compound & space group & functional & net moment [μB per formula unit] \\
\hline
lithium hexafluoroniobate & P4$_{2}$/m, No. 84 & r2SCAN & 0.00 \\